In4SbAs3 (#215) by PBE+D3(BJ) → unit cell volume 243.4 Å³, number of formula units Z 1
YScIn2N4 (#25) by optB86b-vdW → cell volume V 103.0 Å³, number of formula units Z 1
Hf2CoNiSi4 (#6) by r2SCAN meta-GGA → cell volume V (8 atoms) 109.9 Å³
ZrTa3Ge2 (#42) by HISS → cell volume (Z = 4) 413.1 Å³
Sr2ZrSnO6 (#12) by rigid-ion Morse (force field) → cell volume 274.9 Å³, number of formula units Z 2
Fe2CoO3 (#139) by PET-OMat-S (machine-learned potential) → unit cell volume (Z = 2) 124.8 Å³
Pb5(PO4)3Cl (lead chlorophosphate) (#176) by PBE+D3 → unit cell volume 640.9 Å³, number of formula units Z 2
CrSeI (#216) by r2SCAN+rVV10 → unit cell volume (Z = 16) 1291 Å³